Simulation summary

ErRhSi (Pnma); DFT (r2SCAN); Drude plasma frequency: 3.06 eV; rms Fermi velocity ⟨v_F²⟩^(1/2): 4.04 ×10⁵ m/s; ρ·λ: 22.1 ×10⁻¹⁶ Ω m²; lowest plasma frequency ωp: 2.57 eV; maximum Drude plasma frequency: 3.63 eV; ρ0λ along the best axis: 15.5 ×10⁻¹⁶ Ω m²
MnPd₅Sn (P4/mmm); DFT (r2SCAN); Drude plasma frequency: 5.33 eV; rms Fermi velocity ⟨v_F²⟩^(1/2): 6.60 ×10⁵ m/s; ρ·λ: 12.8 ×10⁻¹⁶ Ω m²; lowest plasma frequency ωp: 5.12 eV; maximum Drude plasma frequency: 5.73 eV; ρ0λ along the best axis: 11.9 ×10⁻¹⁶ Ω m²
Tl₂UZr₂Se₆ (C2/m); r2SCAN+rVV10; Drude plasma frequency: 1.84 eV; rms Fermi velocity ⟨v_F²⟩^(1/2): 3.09 ×10⁵ m/s; ρ·λ: 48.1 ×10⁻¹⁶ Ω m²; lowest plasma frequency ωp: 0.65 eV; maximum Drude plasma frequency: 2.33 eV; ρ0λ along the best axis: 30.3 ×10⁻¹⁶ Ω m²
Y₂Fe₃Rh₂B₄ (Fmmm); DFT (r2SCAN); Drude plasma frequency: 1.23 eV; rms Fermi velocity ⟨v_F²⟩^(1/2): 2.29 ×10⁵ m/s; ρ·λ: 79.5 ×10⁻¹⁶ Ω m²; lowest plasma frequency ωp: 1.10 eV; maximum Drude plasma frequency: 1.32 eV; ρ0λ along the best axis: 73.5 ×10⁻¹⁶ Ω m²
UCoAl (P6̄2m); DFT (r2SCAN); Drude plasma frequency: 2.56 eV; rms Fermi velocity ⟨v_F²⟩^(1/2): 2.18 ×10⁵ m/s; ρ·λ: 21.0 ×10⁻¹⁶ Ω m²; lowest plasma frequency ωp: 1.93 eV; maximum Drude plasma frequency: 3.49 eV; ρ0λ along the best axis: 12.6 ×10⁻¹⁶ Ω m²
Yb₃TaO₆ (C2/m); DFT (r2SCAN); Drude plasma frequency: 0.38 eV; rms Fermi velocity ⟨v_F²⟩^(1/2): 0.22 ×10⁵ m/s; ρ·λ: 84.8 ×10⁻¹⁶ Ω m²; lowest plasma frequency ωp: 0.27 eV; maximum Drude plasma frequency: 0.51 eV; ρ0λ along the best axis: 51.9 ×10⁻¹⁶ Ω m²
Zr6Co5Ru (Cmmm); DFT (r2SCAN); Drude plasma frequency: 3.88 eV; rms Fermi velocity ⟨v_F²⟩^(1/2): 4.14 ×10⁵ m/s; ρ·λ: 14.9 ×10⁻¹⁶ Ω m²; lowest plasma frequency ωp: 3.79 eV; maximum Drude plasma frequency: 3.95 eV; ρ0λ along the best axis: 14.1 ×10⁻¹⁶ Ω m²
Sc₂MgZr₃ (Cmcm); DFT (r2SCAN); Drude plasma frequency: 2.15 eV; rms Fermi velocity ⟨v_F²⟩^(1/2): 2.10 ×10⁵ m/s; ρ·λ: 24.4 ×10⁻¹⁶ Ω m²; lowest plasma frequency ωp: 1.89 eV; maximum Drude plasma frequency: 2.31 eV; ρ0λ along the best axis: 22.0 ×10⁻¹⁶ Ω m²
Ti6NiSb2 (P-62m); DFT (r2SCAN); Drude plasma frequency: 1.86 eV; rms Fermi velocity ⟨v_F²⟩^(1/2): 1.88 ×10⁵ m/s; ρ·λ: 30.2 ×10⁻¹⁶ Ω m²; lowest plasma frequency ωp: 0.96 eV; maximum Drude plasma frequency: 2.92 eV; ρ0λ along the best axis: 12.5 ×10⁻¹⁶ Ω m²
Ca₂Mg₂Al₁₅ (R3̄m); DFT (r2SCAN); Drude plasma frequency: 5.41 eV; rms Fermi velocity ⟨v_F²⟩^(1/2): 7.35 ×10⁵ m/s; ρ·λ: 13.4 ×10⁻¹⁶ Ω m²; lowest plasma frequency ωp: 5.12 eV; maximum Drude plasma frequency: 5.95 eV; ρ0λ along the best axis: 11.4 ×10⁻¹⁶ Ω m²
Pd6Ag2Ge (P-62m); DFT (r2SCAN); Drude plasma frequency: 4.94 eV; rms Fermi velocity ⟨v_F²⟩^(1/2): 6.70 ×10⁵ m/s; ρ·λ: 14.0 ×10⁻¹⁶ Ω m²; lowest plasma frequency ωp: 4.48 eV; maximum Drude plasma frequency: 5.74 eV; ρ0λ along the best axis: 9.89 ×10⁻¹⁶ Ω m²
VZn₈ (I4/mmm); DFT (r2SCAN); Drude plasma frequency: 3.66 eV; rms Fermi velocity ⟨v_F²⟩^(1/2): 4.49 ×10⁵ m/s; ρ·λ: 18.8 ×10⁻¹⁶ Ω m²; lowest plasma frequency ωp: 3.39 eV; maximum Drude plasma frequency: 4.14 eV; ρ0λ along the best axis: 15.6 ×10⁻¹⁶ Ω m²
Y3Cu4Zn4 (Immm); DFT (r2SCAN); Drude plasma frequency: 5.05 eV; rms Fermi velocity ⟨v_F²⟩^(1/2): 5.38 ×10⁵ m/s; ρ·λ: 11.0 ×10⁻¹⁶ Ω m²; lowest plasma frequency ωp: 4.27 eV; maximum Drude plasma frequency: 5.41 eV; ρ0λ along the best axis: 9.39 ×10⁻¹⁶ Ω m²
CaAl₄ (I4/mmm); DFT (r2SCAN); Drude plasma frequency: 4.45 eV; rms Fermi velocity ⟨v_F²⟩^(1/2): 7.61 ×10⁵ m/s; ρ·λ: 20.6 ×10⁻¹⁶ Ω m²; lowest plasma frequency ωp: 2.84 eV; maximum Drude plasma frequency: 5.06 eV; ρ0λ along the best axis: 16.7 ×10⁻¹⁶ Ω m²
VMn₂CoIr₂Ga₂ (P4̄m2); DFT (r2SCAN); Drude plasma frequency: 3.44 eV; rms Fermi velocity ⟨v_F²⟩^(1/2): 3.77 ×10⁵ m/s; ρ·λ: 16.7 ×10⁻¹⁶ Ω m²; lowest plasma frequency ωp: 3.02 eV; maximum Drude plasma frequency: 3.64 eV; ρ0λ along the best axis: 14.9 ×10⁻¹⁶ Ω m²
NbW₅Mo₆ (Immm); DFT (r2SCAN); Drude plasma frequency: 6.25 eV; rms Fermi velocity ⟨v_F²⟩^(1/2): 7.32 ×10⁵ m/s; ρ·λ: 9.92 ×10⁻¹⁶ Ω m²; lowest plasma frequency ωp: 6.10 eV; maximum Drude plasma frequency: 6.36 eV; ρ0λ along the best axis: 9.57 ×10⁻¹⁶ Ω m²
Gd₃Ni₈Al (P6₃/mmc); DFT (r2SCAN); Drude plasma frequency: 2.45 eV; rms Fermi velocity ⟨v_F²⟩^(1/2): 2.13 ×10⁵ m/s; ρ·λ: 21.7 ×10⁻¹⁶ Ω m²; lowest plasma frequency ωp: 2.14 eV; maximum Drude plasma frequency: 2.98 eV; ρ0λ along the best axis: 15.6 ×10⁻¹⁶ Ω m²
Ba₂PtSn₆ (P3̄m1); DFT (r2SCAN); Drude plasma frequency: 3.84 eV; rms Fermi velocity ⟨v_F²⟩^(1/2): 6.78 ×10⁵ m/s; ρ·λ: 24.2 ×10⁻¹⁶ Ω m²; lowest plasma frequency ωp: 3.47 eV; maximum Drude plasma frequency: 4.01 eV; ρ0λ along the best axis: 22.3 ×10⁻¹⁶ Ω m²
MgNiSi₂ (Cmcm); DFT (r2SCAN); Drude plasma frequency: 4.67 eV; rms Fermi velocity ⟨v_F²⟩^(1/2): 6.42 ×10⁵ m/s; ρ·λ: 16.9 ×10⁻¹⁶ Ω m²; lowest plasma frequency ωp: 4.28 eV; maximum Drude plasma frequency: 5.03 eV; ρ0λ along the best axis: 14.7 ×10⁻¹⁶ Ω m²
K₂CuMnSe₄ (Fddd); r2SCAN+rVV10; Drude plasma frequency: 0.24 eV; rms Fermi velocity ⟨v_F²⟩^(1/2): 1.29 ×10⁵ m/s; lowest plasma frequency ωp: 0.22 eV; maximum Drude plasma frequency: 0.28 eV; ρ0λ along the best axis: 925 ×10⁻¹⁶ Ω m²; transport spin polarization: 100 %
ZrTa2N4 (Cmcm); DFT (r2SCAN); Drude plasma frequency: 3.42 eV; rms Fermi velocity ⟨v_F²⟩^(1/2): 3.29 ×10⁵ m/s; ρ·λ: 16.8 ×10⁻¹⁶ Ω m²; lowest plasma frequency ωp: 2.54 eV; maximum Drude plasma frequency: 4.17 eV; ρ0λ along the best axis: 13.6 ×10⁻¹⁶ Ω m²
Y₇In₃C₂ (Cmmm); DFT (r2SCAN); Drude plasma frequency: 1.55 eV; rms Fermi velocity ⟨v_F²⟩^(1/2): 1.92 ×10⁵ m/s; ρ·λ: 43.8 ×10⁻¹⁶ Ω m²; lowest plasma frequency ωp: 1.42 eV; maximum Drude plasma frequency: 1.69 eV; ρ0λ along the best axis: 39.2 ×10⁻¹⁶ Ω m²
BaRuZnP (P4/nmm); DFT (r2SCAN); Drude plasma frequency: 3.80 eV; rms Fermi velocity ⟨v_F²⟩^(1/2): 5.44 ×10⁵ m/s; ρ·λ: 21.1 ×10⁻¹⁶ Ω m²; lowest plasma frequency ωp: 1.56 eV; maximum Drude plasma frequency: 4.52 eV; ρ0λ along the best axis: 15.3 ×10⁻¹⁶ Ω m²
K₂AgNiBr₆ (I4/m); r2SCAN+U+rVV10; Drude plasma frequency: 0.75 eV; rms Fermi velocity ⟨v_F²⟩^(1/2): 2.39 ×10⁵ m/s; ρ·λ: 230 ×10⁻¹⁶ Ω m²; lowest plasma frequency ωp: 0.74 eV; maximum Drude plasma frequency: 0.75 eV; ρ0λ along the best axis: 201 ×10⁻¹⁶ Ω m²
MnPd₄In (C2/m); DFT (r2SCAN); Drude plasma frequency: 4.68 eV; rms Fermi velocity ⟨v_F²⟩^(1/2): 6.22 ×10⁵ m/s; ρ·λ: 14.9 ×10⁻¹⁶ Ω m²; lowest plasma frequency ωp: 3.90 eV; maximum Drude plasma frequency: 5.29 eV; ρ0λ along the best axis: 11.7 ×10⁻¹⁶ Ω m²
Y₁₂Pd₆Bi (Im3̄); DFT (r2SCAN); Drude plasma frequency: 1.58 eV; rms Fermi velocity ⟨v_F²⟩^(1/2): 2.33 ×10⁵ m/s; ρ·λ: 48.6 ×10⁻¹⁶ Ω m²
cubic potassium hexabromoiridate(IV); r2SCAN+rVV10; Drude plasma frequency: 1.54 eV; rms Fermi velocity ⟨v_F²⟩^(1/2): 2.30 ×10⁵ m/s; ρ·λ: 48.4 ×10⁻¹⁶ Ω m²; transport spin polarization: -100 %
VCuSi₂ (P4/nmm); DFT (r2SCAN); Drude plasma frequency: 1.57 eV; rms Fermi velocity ⟨v_F²⟩^(1/2): 2.49 ×10⁵ m/s; ρ·λ: 61.4 ×10⁻¹⁶ Ω m²; lowest plasma frequency ωp: 1.47 eV; maximum Drude plasma frequency: 1.76 eV; ρ0λ along the best axis: 53.3 ×10⁻¹⁶ Ω m²
Y₂AgGe₂ (P4/mbm); DFT (r2SCAN); Drude plasma frequency: 3.65 eV; rms Fermi velocity ⟨v_F²⟩^(1/2): 4.78 ×10⁵ m/s; ρ·λ: 19.2 ×10⁻¹⁶ Ω m²; lowest plasma frequency ωp: 3.35 eV; maximum Drude plasma frequency: 3.80 eV; ρ0λ along the best axis: 19.2 ×10⁻¹⁶ Ω m²
SrCaAgSn (F4̄3m); DFT (r2SCAN); Drude plasma frequency: 3.80 eV; rms Fermi velocity ⟨v_F²⟩^(1/2): 5.02 ×10⁵ m/s; ρ·λ: 20.4 ×10⁻¹⁶ Ω m²
MgZn₄Ge (F4̄3m); DFT (r2SCAN); Drude plasma frequency: 7.78 eV; rms Fermi velocity ⟨v_F²⟩^(1/2): 10.2 ×10⁵ m/s; ρ·λ: 9.00 ×10⁻¹⁶ Ω m²
ScFeCoSi₂ (I4̄m2); DFT (r2SCAN); Drude plasma frequency: 4.44 eV; rms Fermi velocity ⟨v_F²⟩^(1/2): 4.90 ×10⁵ m/s; ρ·λ: 12.4 ×10⁻¹⁶ Ω m²; lowest plasma frequency ωp: 3.87 eV; maximum Drude plasma frequency: 5.40 eV; ρ0λ along the best axis: 8.59 ×10⁻¹⁶ Ω m²